First-principles data

r²SCAN+rVV10 predicts that MgBr2 on Bi2Se3 has an areal binding energy of 10.5 meV Å⁻², a d_interlayer of 3.54 angstrom and an interface dipole barrier of -0.0780 eV.
r²SCAN+rVV10 predicts that a vertical PtSeS/GaSe heterostructure of monolayers has an areal binding energy of 13.4 meV Å⁻², a d_interlayer of 3.43 angstrom and an interface dipole barrier of 0.148 eV.
r²SCAN+rVV10 gives WSeTe on HfSe2 (remark: unreliable, as it has next to no gap) an areal binding energy of 15.9 meV Å⁻² and a d_interlayer of 3.69 angstrom.